tetragonal TiZr$_3$O$_8$ (space group I$\bar{4}$2m) / rigid-ion Morse (force field) / cell volume: 268.8 Å³ / number of atoms in the cell: 24
trigonal Zn$_2$STe (space group P3m1) / Stillinger-Weber (force field) / cell volume: 192.9 Å³ / number of atoms in the cell: 8
ThGeO4 (space group P6222) / r²SCAN / cell volume: 301.0 Å³ / number of formula units Z: 3
tetragonal LaNaO$_2$ (space group I4$_1$/amd) / r²SCAN / cell volume: 262.2 Å³ / number of formula units Z: 4
triclinic AlPS$_2$Te$_2$ (space group P1) / r²SCAN / cell volume: 173.5 Å³ / number of atoms in the cell: 6
orthorhombic AgSbS$_2$ (space group Pnma) / HSE / cell volume: 385.1 Å³ / number of formula units Z: 4 / volume per atom: 24.07 Å³
orthorhombic Al$_2$Ga$_2$P$_3$Sb (space group Cmm2) / PET-OMAD-S (machine-learned potential) / cell volume: 355.1 Å³ / number of formula units Z: 2
SnSi6C7 (space group R3m) / PET-MAD-S 1.6+D3(BJ) (machine-learned potential) / cell volume (hexagonal axes): 463.9 Å³ / number of formula units Z: 3 / volume per atom: 11.05 Å³